Calculated properties

Ag by GGA-PBE -> unit cell volume (4 atoms) 71.28 Å³, volume per atom 17.82 Å³
YPtIn (P-62m) by DFT-LDA -> unit cell volume (Z = 3) 185.4 Å³
Al3BSb2As2 (Pmm2) by MACE-MPA-0 (machine-learned potential) -> unit cell volume (Z = 1) 189.4 Å³, volume per atom 23.68 Å³
TlAuI6 (C2/m) by r2SCAN meta-GGA -> unit cell volume 679.7 Å³, number of atoms in the cell 16